Calculated properties

Formula & Symmetry & Case & Functional & Remark & Result \\
\hline
Ca3NiAl3Ge2 & P-62m & - & DFT-r2SCAN & - & density of states at the Fermi energy 0.32 per eV per atom \\
LaAu2InGe & P4/nmm & - & DFT-r2SCAN & - & interband imaginary permittivity ε″ at 3 eV 13; interband imaginary permittivity ε″ at 5 eV 6.8 \\
SrPdAuSi2 & I-4m2 & (100) surface, 8.7 Å film & DFT (LDA) & - & workfunction 4.16 eV \\
CuMgInTe3 & Cm & In monovacancy, at the chemical potential limit most favorable to the defect & r2SCAN+rVV10 with HSE06 band edges & - & E_form at the VBM (q = -2) 2.92 eV; E_form at the VBM (q = -3) 4.10 eV \\
Mn5FeCo6 & Cmmm & - & r2SCAN+DMFT at 600 K with a fixed double counting & - & spectral weight on magnetic ions normalised to the total at the poorer edge of the DMFT energy gap, assigned 0 if there is no gap or a broad band sets it 0.00 %; average long-lived magnetic moment of the Mn atoms from DMFT 3.13 Bohr magnetons \\
KNbI6 & F-43m & - & r2SCAN+rVV10 & - & calculated lowest direct bandgap 0.63 eV; calculated Eg (with SOC) 0.50 eV \\
RhTa3S6 & P6322 & - & DFT-r2SCAN & - & unscreened intraband plasma energy 1.49 eV; minimum unscreened ħω_p over polarizations 1.43 eV; lowest-energy plasmon 22.26 eV; absorptance averaged over the solar spectrum in the opaque limit 61 %; luminous transmittance T_lum for a 10 nm thin film 50 %; spectral width of the hyperbolic regime 0.00 eV \\
Ba4Bi2S & I4/mmm & under an applied pressure of 3 GPa & DFT-r2SCAN & doubtful: two programs disagree under PBEsol & effective mass of electrons 0.39 m₀ \\
Sc2PN & P4/mmm & - & HSE12 & - & lowest q = 0 optical phonon frequency ν_opt (minus sign if imaginary) -211.6 cm-1 \\
Ba2PdPt3 & R-3m & - & DFT-r2SCAN & - & avg. Im ε_inter for λ from 800 to 2500 nm 22 \\
Ba5Sb3F & I4/mcm & - & r2SCAN+rVV10 shifted to the HSE06 gap & - & calculated absorption onset relative to the band gap 0.18 eV; E_onset (direct absorption, α = 10/μm) 1.74 eV; α at 589 nm (direct transitions only) 20 per μm; theoretical maximum power conversion efficiency of a 0.5 μm thick solar cell from direct absorption 26.9 % \\
MgSm2Y & P4mm & - & DFT-PBEsol & - & near-Fermi-level density of states (DOS, window half-width ≈ 0.2 eV) 4.571 states/eV per atom; Fermi-surface average of vF 0.652 10⁵ m/s; spin polarisation in the vicinity of the Fermi level 73.32 %; modulus of rigidity (Hill average) 14.66 GPa; VRH-averaged elastic modulus E 37.27 GPa; C11 42.79 GPa \\